P_Si at the NiSi2(001)/Si(001) interface, sheet concentration of 0.84×10¹⁴ atoms/cm² by DFT (r2SCAN) (remark: the Fermi level reaches a band edge; an idealized interface; this method failed its lab check) → change in electron barrier height upon doping -0.22 eV
ZrRhB4 in Pbam by DFT (r2SCAN) → real relative permittivity (n² − k²) at 633 nm 4.7, Im(ε) at 633 nm 17